First-principles data

PdI2Br2 (Cmmm) by rev-vdW-DF2 => magnetic moment 0.00 μB/formula unit
Lu2Rh9B6 (P6/mmm) by r²SCAN => total spin moment per formula unit 0.00 μB
Ca2MnI6 (R-3, no. 148) by HISS (remark: other calculations of this phase find no net moment) => net magnetic moment per f.u. 5.00 μ_B
NaLaRu2O6 (Fm-3m, no. 225) by GGA-PBE (remark: another spin order may be lower) => net magnetic moment per f.u. 3.25 μ_B